## amorphous La0.4O0.6, point defect C_i
HSE06 results
remark: this method failed its lab check; a learned potential made the glass; often metastable
σ of ε(+1/0) − E_VBM over sites: 0.18 eV
σ of ε(0/-1) − E_VBM over sites: 0.34 eV
σ of ε(-1/-2) − E_VBM over sites: 0.11 eV
σ of ε(+1/-1) − E_VBM over sites: 0.25 eV
σ of ε(0/-2) − E_VBM over sites: 0.17 eV

## amorphous Te0.3333O0.6667, point defect Ag_i
HSE06 results
remark: this method failed its lab check; a learned potential made the glass
σ of ε(+2/+1) − E_VBM over sites: 0.19 eV
σ of ε(+1/0) − E_VBM over sites: 0.33 eV
σ of ε(0/-1) − E_VBM over sites: 0.34 eV
σ of ε(+1/-1) − E_VBM over sites: 0.27 eV

## amorphous Ti0.3333O0.6667, point defect Ag_Ti
HSE06 results
remark: this method failed its lab check; a learned potential made the glass
σ of ε(0/-1) − E_VBM over sites: 0.30 eV
σ of ε(-1/-2) − E_VBM over sites: 0.21 eV
σ of ε(-2/-3) − E_VBM over sites: 0.08 eV
σ of ε(0/-2) − E_VBM over sites: 0.12 eV
σ of ε(-1/-3) − E_VBM over sites: 0.11 eV

## amorphous Si2N2O, O on N's site
HSE06 results
remark: this method failed its lab check in oxides; a learned potential made the glass; the carrier often lies away from the defect
σ of ε(+1/-1) − E_VBM over sites: 0.48 eV

## amorphous Si4O5N2, La on Si's site
HSE06 results
remark: this method failed its lab check in oxides; a learned potential made the glass; HSE06 spreads holes too much in silica
σ of ε(0/-1) − E_VBM over sites: 0.35 eV

## amorphous In0.1429Ga0.1429Zn0.1429O0.5714, point defect As_In
HSE06 results
remark: this method failed its lab check; a learned potential made the glass; often metastable
σ of ε(+2/+1) − E_VBM over sites: 0.43 eV

## amorphous Ge0.3333O0.6667, point defect Cu_i
HSE06 results
remark: this method failed its lab check; a learned potential made the glass
σ of ε(+2/+1) − E_VBM over sites: 0.48 eV
σ of ε(+1/0) − E_VBM over sites: 0.31 eV
σ of ε(0/-1) − E_VBM over sites: 0.28 eV
σ of ε(+1/-1) − E_VBM over sites: 0.13 eV